First-principles data

With r²SCAN, we obtain for Tb3OsO7 [#63] (remark: 4f levels left out) an energy above the convex hull of 0.0 meV per atom, a density ρ of 9.11 g cm⁻³, a total magnetic moment without the 4f contribution of 0.00 μB per formula unit and a SOC-corrected formation energy of -3.056 eV atom⁻¹. With r²SCAN, we obtain for KCuGaF6 [#14] an energy above the convex hull of 0.0 meV per atom, a cohesive energy of 4.06 eV atom⁻¹ and a density ρ of 3.95 g cm⁻³. Calculations on HgGe(PO4)2 [C2/m] with r²SCAN yield an energy above the convex hull of 0.0 meV per atom, a cohesive energy of 4.75 eV atom⁻¹, a density ρ of 5.11 g cm⁻³ and a SOC-corrected formation energy of -1.930 eV atom⁻¹. With r2SCAN+rVV10, we obtain for Zr3I2Br4 [#156] an energy above the convex hull of 41 meV per atom, a cohesive energy of 4.29 eV atom⁻¹, a density ρ of 5.68 g cm⁻³ and a SOC-corrected formation energy of -1.311 eV atom⁻¹.